At the r2SCAN meta-GGA level, monoclinic nickel ruthenium antimonide NiRuSb$_{4}$ [P2/m] shows a distance between the nearest nickel and antimony atoms of 2.57 Å and a distance between the nearest ruthenium and antimony atoms of 2.63 Å.
At the r2SCAN with HSE06 band edges level, Zn incorporated on the Li sublattice in alpha-Li$_{3}$BO$_{3}$ (Wyckoff position 4e (0.22, 0.02, 0.89), at the chemical potential limit most favorable to the defect) shows a defect formation energy at the valence band maximum (q = +1) of -2.45 eV, a defect formation energy at the valence band maximum (q = 0) of 3.14 eV, a defect formation energy at the valence band maximum (q = -1) of 8.13 eV, a defect formation energy at the valence band maximum (q = -2) of 15.06 eV and a defect formation energy at the valence band maximum (q = -3) of 21.71 eV.
At the r2SCAN meta-GGA level, orthorhombic Mn-Ru-Al compound Mn$_{2}$Ru$_{3}$Al [Cmmm] shows a bulk elastic modulus of 212 GPa.
At the r2SCAN with HSE06 band edges level, Al on Si's site in Mg2Al4Si5O18 [Cccm] (site 4a at 0 0 0.25) (remark: further charges may be stable) shows a N$_{unpaired}$ (q = 0) of 1 and a N$_{unpaired}$ (q = -1) of 0.00.
At the PET-OMat-S (machine-learned potential) level, rhombohedral Cd$_{3}$ZnSTe$_{3}$ [R3m] shows an elastic constant C$_{44}$ of 13.33 GPa, a Poisson's ratio from the Hill-averaged bulk and shear moduli of 0.326, a polycrystalline longitudinal elastic wave velocity v$_{l}$ of 3.368 km s⁻¹, a transverse acoustic velocity v$_{T}$ in polycrystalline form of 1.710 km s⁻¹ and a θ$_{D}$ from elastic constants of 179.8 K.
According to r2SCAN meta-GGA, rhombohedral Rb$_{2}$BaC$_{2}$O$_{6}$ [R$\bar{3}$m] has a mean atomic volume of 17.2 Å3/atom.
At the r2SCAN+rVV10 level, tetragonal BaTiO$_{3}$(100) on orthorhombic SrSnO$_{3}$(010) shows a work of interfacial separation of 2.97 J m-2, a minimum distance across the interface d$_{min}$ of 1.92 Å and an interfacial dipole of 2.54 eV.
At the GGA-PBEsol level, rhombohedral Cd$_{4}$ZnS$_{2}$Te$_{3}$ [R3m] (remark: doubtful: the gap is so narrow that the bands may be crossed or inverted) shows a calculated lowest direct bandgap of 0.052 eV.
According to r2SCAN+rVV10, tetragonal cobalt chromium sulfide CoCrS$_{2}$ [P$\bar{4}$m2] (at a temperature of 600 K) (remark: metallic, and in good metals electrons carry most of the heat; the lattice part leaves out scattering by electrons, so may be too high) has a phonon thermal conductivity of 10 W m-1 K-1, a lattice contribution to thermal conductivity in the isotopically pure limit of 10 W m-1 K-1, a lattice contribution to the thermal conductivity with 100 nm grains of 6.2 W m-1 K-1, a phonon thermal diffusivity of 4.5 mm²/s, a heat capacity at constant volume (C$_{v}$) of 2.24 MJ/(m³ K) and a heat-capacity-weighted phonon–phonon linewidth in per cent of frequency of 2.9.
According to r2SCAN meta-GGA, the (100) face of tetragonal strontium antimonide Sr$_{2}$Sb [I4/mmm] (4.9 Å slab) has a calculated lowest direct bandgap of 0.529 eV.
According to r2SCAN+rVV10 with HSE06 band edges, Cr incorporated on the Ga sublattice in orthorhombic GaTeCl [Pnnm] has an E$_{ZPL}$ (hole capture, initial charge -1) of 1.60 eV, a reorganisation energy λ for hole capture by a centre of charge -1 of 0.37 eV, an average phonon energy ⟨ħω⟩ for hole trapping at a defect of charge -1 of 20 meV, a classical barrier height E$_{b}$ for nonradiative h⁺ capture at q = -1 of 1.04 eV, an emission peak energy for radiative hole capture in charge state -1 of 1.23 eV and a PL band width W(300 K) for hole capture by the -1 state of 0.33 eV.
At the WC level, cubic Mg-Zr-Ir-Co compound MgZrIrCo [F$\bar{4}$3m] (biaxial ε$_{∥}$ = -1.5%, (110) plane) shows a calculated energy gap of 0.00 eV.
At the PBEsol+D3(BJ) level, SrClI [C2/m] (on the lattice of CaClI) shows a calculated lowest direct bandgap of 3.848 eV.
According to r2SCAN+U, LaCoF5 [C2/c] has an average Bader volume of La of 18.7 Å^3, an average Bader volume of Co of 9.5 Å^3 and an average Bader volume of F of 16.7 Å^3.
At the HSE06 hybrid DFT level, the (001) face of orthorhombic yttrium indium nitride Y$_{2}$InN [Cmcm] (12.0 Å slab) (remark: doubtful: it includes the strain energy of another functional's geometry) shows a surface energy γ of 0.95 J m-2.
At the PET-OMat-S (machine-learned potential) level, monoclinic VCu$_{2}$LiSe$_{3}$S [Cm] shows a formation energy from the elements of -0.69 eV/atom.
At the r2SCAN meta-GGA level, tetragonal Sc-Co-Ir compound Sc$_{5}$Co$_{2}$Ir [I4/mcm] shows a net spin moment of 0.00 μB/atom.
At the r2SCAN meta-GGA level, Sr4BiSbBr2 [P21/m] (2 + 2 superlattice) shows an electron band mass of 0.25 m₀.
According to r2SCAN meta-GGA, orthorhombic barium bismuth vanadium oxide Ba$_{2}$BiVO$_{6}$ [Cmc2$_{1}$] has a crystallographic density D$_{x}$ of 5.55 g/cm^3, a formation energy with respect to competing phases of 44 meV per atom and a cohesive energy of 5.45 eV/atom.
At the r2SCAN+rVV10 level, Pm-3m YAg(100) on I4/mcm Co2B(211) shows a work of interfacial separation of 3.97 J m-2, a minimum distance across the interface d$_{min}$ of 2.60 Å and a contact potential difference Φ(YAg) − Φ(Co$_{2}$B) of -1.72 eV.
According to GGA-PBEsol, tetragonal BSi$_{2}$As [I$\bar{4}$2d] (biaxial ε$_{∥}$ = +1.5%, (001) plane) has a lowest optical phonon frequency at Γ (imaginary shown as negative) of 143.8 cm^-1.
According to HSE06 hybrid DFT, Hf on Al's site next to a vacancy of Al in wurtzite AlN [P63mc] has a total magnetisation (charge state 0) of 2 μB, a total magnetisation (charge state -1) of 1 μB and a total magnetisation (charge state -2) of 0 μB.
According to HSE06 hybrid DFT, monoclinic Sr$_{2}$O$_{2}$F$_{2}$ [C2/m] has a calculated smallest direct gap of 5.34 eV.
According to r2SCAN+U, trigonal bismuth cobalt oxide BiCo$_{2}$O$_{6}$ [P$\bar{3}$1m] has a magnitude of the Co spin magnetic moment with spin-orbit coupling of 0.19 μB and a net spin moment μ$_{S}$ from a spin-orbit calculation of 1.00 μB per formula unit.
According to r2SCAN meta-GGA, monoclinic La-Rh-Al compound La$_{3}$Rh$_{2}$Al$_{4}$ [C2/m] has an absorption cross section per unit volume of a small sphere in water from 400 to 700 nm of 18 μm²/μm³ and an absorption cross section per unit volume of a small sphere in water from 700 to 1350 nm of 4.7 μm²/μm³.
According to r2SCAN meta-GGA, RbUOsO6 [Imma] has a formation energy from the elements of -2.29 eV/atom.
At the r2SCAN meta-GGA level, Cu incorporated on the Ga sublattice (site 3 of 5) in orthorhombic Ba-Ga-Sn compound Ba$_{2}$Ga$_{7}$Sn [C222] (site fraction 1/21) shows a density of states within about 0.4 eV of the Fermi energy of 0.250 states/eV per atom.
At the r2SCAN meta-GGA level, hexagonal Ca-Ag-Bi compound CaAgBi [P6$_{3}$mc] shows a mean atomic volume of 26.6 Å3/atom.
According to HSE06 hybrid DFT, CrTa2O5N [P1] has a magnitude of the largest Cr magnetic moment within atomic spheres of 2.47 μB.
At the DD-RSH-CAM level, K incorporated on the Sn sublattice in tetragonal rutile SnO$_{2}$ shows a trap level E$_{t}$ − E$_{v}$ (−1/−2) of 2.54 eV, a trap depth E$_{c}$ − E$_{t}$ (−1/−2) of 1.61 eV, a trap level E$_{t}$ − E$_{v}$ (−2/−3) of 2.98 eV and a trap depth E$_{c}$ − E$_{t}$ (−2/−3) of 1.16 eV.
According to SevenNet-l3i5 (machine-learned potential), tetragonal Hf-Zr-Ni-Ru compound Hf$_{2}$Zr$_{4}$Ni$_{5}$Ru [I4mm] (remark: doubtful: the cell and its end members may not have kept one structure) has an enthalpy of mixing ΔH$_{mix}$ from the P4/mmm end members HfZr$_{2}$Ru$_{3}$ and HfZr$_{2}$Ni$_{3}$ of 6.201 meV per atom.
At the r2SCAN+rVV10 level, orthorhombic Ca$_{3}$Se$_{2}$S [Immm] (at a temperature of 300 K) shows a wavenumber below which vibrational modes carry 50% of the heat current of 71 cm^-1 and a wavenumber below which vibrational modes carry 90% of the heat current of 139 cm^-1.